Calculated properties

Task: estimate the r2SCAN+rVV10 result for non-crystalline Ta$_{0.54}$Zr$_{0.33}$Bi$_{0.13}$O$_x$ (remark: a learned potential made the glass).
Answer: dens. 7.327 g cm⁻³, Young's modulus E 103.003 GPa, average coordination number of the cations 6.005, average bond distance 2.078 Å and formation energy relative to the pure elements -3.068 eV/atom

Q: What does r2SCAN+rVV10 give for Bi$_3$La$_4$Sr$_2$O$_2$ (space group I4/mmm)?
A: The G is 31.0 GPa, the elastic modulus is 78.8 GPa, the Poisson's ratio is 0.27, the crystallographic density D$_x$ is 7.07 g cm⁻³, the bulk modulus (K) is 57.1 GPa and the universal anisotropy index A^U is 0.08.

Task: estimate the r2SCAN result for Zn$_2$Hg$_2$S$_3$Te (space group R3m) ((11$\bar{2}$0) plane strained biaxially by +1%).
Answer: (11$\bar{2}$0) out-of-plane strain -1.027 %

Task: estimate the r2SCAN result for ytterbium(II) chloride (YbCl$_2$) (space group Pbca).
Answer: F$_{vib}$(50 K) 24 meV atom⁻¹, F$_{vib}$(100 K) 18 meV atom⁻¹, F$_{vib}$(200 K) -6 meV atom⁻¹, F$_{vib}$(298 K) -42 meV atom⁻¹, F$_{vib}$(600 K) -195 meV atom⁻¹ and F$_{vib}$(1000 K) -458 meV atom⁻¹

Task: estimate the r2SCAN result for AuAsO$_4$ (space group I$\bar{4}$).
Answer: mean atomic volume 13.6 Å^3/atom

Task: estimate the HSE06 result for a random solid solution of HgCdTe (Hg content 88.6%) (space group F$\bar{4}$3m).
Answer: bandgap calculated with spin–orbit coupling (SOC) 0.00 eV and calculated bowing constant of the band gap 0.04 eV

Q: What does r2SCAN+rVV10 give for the ZnSe (110)/Si (100) interface, lattice match 2?
A: The shortest interatomic distance across the interface is 2.30 Å.

Task: estimate the r2SCAN result for CuSc$_3$C$_2$ (space group P6$_3$/mmc).
Answer: avg. Bader charge (Sc) 1.68 e, avg. Bader charge (Cu) -0.77 e and avg. Bader charge (C) -2.13 e

Task: estimate the GW (G₀W₀@r2SCAN) result for Mg2CdZnO4 (space group I-42m).
Answer: calculated E$_g$ 3.64 eV

Q: What does r2SCAN shifted to the HSE06 gap give for CaSnP$_2$O$_8$ (space group P$\bar{3}$)?
A: The static refractive index n(0) is 1.69, the high-frequency dielectric constant is 2.86, the index of refraction at 589 nm is 1.71, the long-wavelength birefringence is 0.047, the birefringence value (Δn) at λ = 589 nm is 0.051 and the Abbe number (ν$_d$) is 62.

Q: What does HSE06 give for Ru$_2$ReSb (space group I4/mmm)?
A: The calculated E$_g$ is 0.00 eV.

Task: estimate the r2SCAN result for InZnBa$_2$ (space group Fm$\bar{3}$m).
Answer: softest optical mode frequency at q = 0 (negative if unstable) 52.86 cm-1

Task: estimate the PBEsol result for RhVTaTi (space group F$\bar{4}$3m).
Answer: C$_{44}$ 56.95 GPa, free-carrier plasma energy averaged over all directions 4.394 eV, mean ρ$_0$ × λ over crystal directions 10.09 10⁻¹⁶ Ω m², polycrystalline Poisson's ratio ν (Hill average) 0.349, longitudinal wave velocity of the polycrystalline aggregate 5.318 km s⁻¹ and transverse sound velocity v$_t$ of the polycrystalline aggregate 2.563 km s⁻¹

Q: What does r2SCAN+rVV10 give for Sn$_4$SbAsSe$_2$ (space group P2/m)?
A: The ω$_p$ is 5.69 eV, the root-mean-square Fermi velocity is 7.43 ×10⁵ m/s, the λ × ρ$_0$ is 12.3 ×10⁻¹⁶ Ω m², the lowest Drude plasma frequency is 5.53 eV, the Drude plasma energy (maximum over directions) is 5.78 eV and the product of bulk resistivity and mean free path (ρ$_{0λ}$) along the optimal axis is 12.0 ×10⁻¹⁶ Ω m².

Task: estimate the r2SCAN result for palmierite-type Nb$_2$Ba$_3$O$_8$ (space group R$\bar{3}$m).
Answer: net spin moment 0.00 μB per atom

Q: What does a dielectric-dependent hybrid + spin-orbit coupling give for the KNbO$_3$/K$_{0.5}$Ag$_{0.5}$NbO$_3$ heterojunction grown on SrTiO$_3$(001) (remark: this method failed a lab check: barrier for electrons)?
A: The conduction band offset E$_c$(K$_{0.5}$Ag$_{0.5}$NbO$_3$) − E$_c$(KNbO$_3$) is 0.120 eV.

Task: estimate the r2SCAN with HSE06 band edges result for the Ti$_3$Ga/β-Ga$_2$O$_3$ (100) metal-semiconductor junction (remark: this method failed its lab check).
Answer: barrier height Φ$_{Bn}$ 0.05 eV and barrier height Φ$_{Bp}$ 4.13 eV

Q: What does r2SCAN give for Sc2MnGeC (space group P4/mmm)?
A: The free-carrier plasma energy without interband screening is 1.75 eV, the lowest volume plasmon energy E$_p$ is 15.18 eV, the absorptance averaged over the solar spectrum in the opaque limit is 50 %, the daylight transmittance of a 10 nm film is 30 % and the avg. Im ε$_{inter}$ for λ from 800 to 2500 nm is 31.

Q: What does r2SCAN give for Fe3Ge (space group I4/mmm)?
A: The avg. Bader charge (Fe) is 0.14 e and the avg. Bader charge (Ge) is -0.42 e.

Task: estimate the r2SCAN result for AgSbSO2F6 (space group P21/c).
Answer: electron mass parallel to the a-axis 19 mₑ and electron effective mass along [010] 25 mₑ

Q: What does HISS give for the (100) AlGa$_4$N$_3$P$_2$ surface (space group C2) (slab thickness = 7.7 Å) (remark: doubtful: the cells may differ in a second way, such as a distortion that only some of them made, so their differences needn't come from the stated change)?
A: The surface ionisation energy is 6.29 eV.

Task: estimate the r2SCAN+rVV10 result for the (110) B1 calcium telluride surface (top layer CaTe, then CaTe, from the bulk band edges).
Answer: surface ionisation energy 4.82 eV

Task: estimate the r2SCAN shifted to the HSE06 gap result for elpasolite LuKCs$_2$F$_6$.
Answer: optical absorption edge at 10 μm⁻¹ (direct transitions only) 10.45 eV, 589 nm absorption coefficient due to k-conserving transitions 0.00 per μm and ideal PCE at 0.5 μm absorber thickness (direct transitions only) 0.0 %

Q: What does r2SCAN give for Ga$_2$Cu$_2$La (space group I4/mmm)?
A: The PDOS(E$_F$) of lanthanum 5d orbitals per eV per atom of La is 0.95, the PDOS(E$_F$) of lanthanum 4f orbitals per eV per atom of La is 0.086, the PDOS(E$_F$) of copper 3d orbitals per eV per atom of Cu is 0.15, the PDOS(E$_F$) of gallium 4s orbitals per eV per atom of Ga is 0.046 and the PDOS(E$_F$) of gallium 4p orbitals per eV per atom of Ga is 0.52.